DFT results

r2SCANh predicts that Y12O12(CN2)4TeSe (P2/m) has a net moment per formula unit of 0.00 μB.
r²SCAN predicts that Ti3MnC4 (No. 65) has a net moment per formula unit of 0.00 μB.